DFT results

With r2SCAN with spin–orbit coupling, we obtain for Ba$_{3}$MnFe$_{2}$O$_{8}$ (space group P-3m1, No. 164) a magnetocrystalline anisotropy constant of -0.26 MJ/m³ and a magnetocrystalline energy of -0.11 meV per magnetic atom.